Simulation summary

compound, symmetry, case, method, remark, mean electron mass [electron masses]
cubic SrF2, Fm-3m, -1.5% biaxial strain in the (110) plane, DFT (PBEsol), -, 0.51
rock-salt MgS, Fm-3m, "+2% biaxial strain in the (001) plane, other dimensions held", MS2, -, 0.36
ilmenite-type MgGeO3, -, at 4 GPa, DFT (PBEsol), -, 0.34
cubic BiK3, -, on the lattice of K3Sb, DFT (PBEsol), -, 0.07
Mn3MgCaO8, Cm, -, revPBE, doubtful, 2.21
InAlGa2O6, R3, -, DFT (PBE), -, 0.25
antifluorite Li2Se, Fm-3m, +1.5% biaxial strain in the (001) plane, GLLB-SC, -, 0.40
WMgPb2O6, Fm-3m, on the lattice of Ba2MgWO6, DFT (PBEsol), -, 0.98
ZrSiC2, R3m, -, DFT (r2SCAN), -, 0.50
c-BN, -, -2% biaxial strain in the (001) plane, DFT (PBEsol), -, 0.38
GaSrSiH, P3m1, +1% biaxial strain in the (0001) plane, DFT (PBEsol), doubtful: the gap is so narrow that the bands may be inverted, 0.28
RbPbI3, Cmcm, -, r2SCAN+rVV10, -, 0.45